Q: What does r²SCAN+rVV10 give for the potassium strontium bromide KSr3Br7 (space group #12)?
A: The electron DOS mass m_de is 0.38 m_0, the effective DOS N_c (T = 300 K) is 5.9e+18 per cm³, the energy difference between the first and second conduction bands is 1.04 eV, the effective mass of a hole (m*_h) is 2.6 m_0, the valence-band density-of-states effective mass is 4.3 m_0 and the VB effective density of states at room temperature is 2.2e+20 per cm³.

Task: estimate the r²SCAN+rVV10 result for Li2SeBr6 (space group P-31m).
Answer: electron DOS mass m_de 6.0 m_0, effective DOS N_c (T = 300 K) 3.7e+20 per cm³, energy difference between the first and second conduction bands 0.00 eV, effective mass of a hole (m*_h) 2.3 m_0, valence-band density-of-states effective mass 8.4 m_0 and VB effective density of states at room temperature 6.1e+20 per cm³